Calculated properties

Crystal; Space group; System; Method; Atomic volume [Å3/atom]
trigonal TiNbNi2Zn2; P-3m1, #164; -2% uniaxial strain along [1-100]; r2SCAN; 13.2